Q: What does r²SCAN give for Se₂S in C2?
A: The powder SHG coefficient is 80.9 pm/V, the maximum SHG coefficient d for parallel pump and harmonic polarizations is 134 pm/V and the nonlinear optical Miller delta δ_M is 0.218 pm/V.

Task: estimate the r²SCAN+D3(BJ) result for USbAsO₆ in C2/m (2:2 superlattice).
Answer: mean atomic volume 14.3 Å³ per atom

Task: estimate the r²SCAN result for NbGa₄O₈ in C2/m.
Answer: Ga–O nearest-neighbor distance 1.82 Å and Nb–O nearest-neighbor distance 1.98 Å

Q: What does r²SCAN with HSE06 band edges give for N on the O site in Hf₃Ba₂O₈ in C2/m (Wyck. 4i, x/a = 0.09, y/b = 0, z/c = 0.4)?
A: The (3+/2+) CTL below the CBM is 5.43 eV, the (2+/0) CTL above the VBM is 1.42 eV, the (2+/0) CTL below the CBM is 4.29 eV, the (0/-) CTL above the VBM is 2.04 eV and the (0/-) CTL below the CBM is 3.66 eV.